First-principles data

With DFT-r2SCAN, we obtain for Ti substituting for V (site 5 of 5) in V5O12 in P1 (20% Ti) a net spin moment of the cell of 0.000 μB and a largest spin moment on one atom of 0.000 μB. Calculations on a neutral scandium monovacancy (site 2 of 2) in La3ScO6 in R-3, rhombohedral (40-atom cell) with DFT-PBEsol yield a net spin moment of the cell of 3 μB and a largest spin moment on one atom of 0.143 μB. With LDA+U, we obtain for a neutral nickel monovacancy (next to 4 N) in RbNiC2N2Br in I4/mmm, tetragonal (28-atom cell) (remark: doubtful: the moment doesn't fit the electron count, so bands are partly filled on this k-mesh) a net spin moment of the cell of 2.772 μB and a largest spin moment on one atom of 1.690 μB. With r2SCAN+D4, we obtain for a chlorine-on-oxygen substitution (6-fold site) in BaSr2MgSi2O8 in P-3m1, trigonal (1 in 24) a net spin moment of the cell of 1 μB and a largest spin moment on one atom of 0.086 μB. Calculations on a neutral monovacancy (site 2 of 2) in I in P2/c, monoclinic (32-atom cell) with HISS yield a net spin moment of the cell of 1 μB and a largest spin moment on one atom of 0.231 μB. With DFT-HSE06, we obtain for P substituting for Te in CrPd5Te in P4/mmm (1 in 4) (remark: not the ground state) a net spin moment of the cell of 15.15 μB and a largest spin moment on one atom of 3.615 μB. Calculations on a cobalt-on-iron substitution (site 2 of 2) in ScBiFe2O6 in R3, rhombohedral (12.5% Co) with DFT-HSE06 yield a net spin moment of the cell of 35 μB and a largest spin moment on one atom of 4.007 μB. Calculations on a neutral mercury monovacancy in CdHgGeSe4 in I-4, tetragonal (35-atom cell) with DFT-r2SCAN yield a net spin moment of the cell of 2 μB and a largest spin moment on one atom of 0.284 μB. Calculations on a neutral V vacancy in NiV2F12 in P-1 (45-atom cell) with r2SCAN+rVV10 (remark: doubtful: the run may have ended in a false, metastable or unconverged electronic or spin state) yield a net spin moment of the cell of 11 μB. With DFT-r2SCAN, we obtain for a nitrogen-on-oxygen substitution (next to 4 Mg and 2 Ni) in MgNiO2 in Pmmm, orthorhombic (1 in 24) a net spin moment of the cell of 1 μB and a largest spin moment on one atom of 1.663 μB. With r2SCAN+rVV10, we obtain for an iron-on-zinc substitution in ilmenite ZnSnO3 (1 in 8) a net spin moment of the cell of 4.074 μB and a largest spin moment on one atom of 3.595 μB. With vdW-DF2, we obtain for a neutral Cd vacancy in Cd3Sn3WO12 in R3 (38-atom cell) a net spin moment of the cell of 2 μB and a largest spin moment on one atom of 0.545 μB. Calculations on S substituting for O (next to 1 V) in CaV2O5 in Pmmn (1 in 20) with vdW-DF-cx (remark: not the ground state) yield a net spin moment of the cell of 8 μB and a largest spin moment on one atom of 1.045 μB. With rVV10, we obtain for a bromine-on-tellurium substitution in MoSTe in P-6m2, hexagonal (1 in 8) (remark: doubtful) a net spin moment of the cell of 0.443 μB and a largest spin moment on one atom of 0.086 μB. Calculations on a cadmium-on-gallium substitution (site 2 of 2) in Ga2AlB2As5 in R3m, rhombohedral (1 in 6) with DFT-PBEsol (remark: doubtful) yield a net spin moment of the cell of 0.156 μB and a largest spin moment on one atom of 0.025 μB. With DFT-PBEsol, we obtain for a neutral zinc monovacancy in BaZnCr2O8 in R-3, rhombohedral (48-atom cell) a net spin moment of the cell of 2 μB and a largest spin moment on one atom of 0.095 μB. With DFT-HSE06, we obtain for a platinum-on-copper substitution in Ag3CuCo2Sn2 in R-3m, rhombohedral (1 in 4) (remark: doubtful) a net spin moment of the cell of 15.66 μB. Calculations on a neutral indium antisite on the vanadium site in InVO4 in Pnc2, orthorhombic (24-atom cell) with DD-PBE0 (remark: doubtful) yield a net spin moment of the cell of 0.500 μB and a largest spin moment on one atom of 0.299 μB. With DFT-PBEsol, we obtain for a mercury-on-boron substitution in BaSb2B2O7 in R32, rhombohedral (1 in 6) a net spin moment of the cell of 1 μB and a largest spin moment on one atom of 0.128 μB. With mTASK, we obtain for a ruthenium-on-hafnium substitution in CdI2-type HfSe2 (25% Ru) a net spin moment of the cell of 2 μB and a largest spin moment on one atom of 1.349 μB. With DFT (LDA), we obtain for Bi substituting for Tc in SrTcO3 in C2/m (1 in 6) (remark: doubtful) a net spin moment of the cell of 0.243 μB and a largest spin moment on one atom of 0.174 μB. Calculations on a bismuth-on-tellurium substitution (site 2 of 4) in TiMo2Se2Te4 in P3m1, trigonal (1 in 16) with r2SCAN+rVV10 (remark: doubtful: the moment doesn't fit the electron count, so bands are partly filled on this k-mesh) yield a net spin moment of the cell of 1.132 μB and a largest spin moment on one atom of 0.163 μB. With r2SCAN+D3(BJ), we obtain for a neutral native tin interstitial in Cs2SnHgBr6 in Fm-3m, cubic (40-atom cell) (remark: doubtful: the moment doesn't fit the electron count, so bands are partly filled on this k-mesh) a net spin moment of the cell of 1 μB and a largest spin moment on one atom of 0.433 μB. With r2SCAN+rVV10, we obtain for a neutral palladium monovacancy in Ti4Co3Pd in R-3m, rhombohedral (32-atom cell) (remark: doubtful) a net spin moment of the cell of 8.167 μB.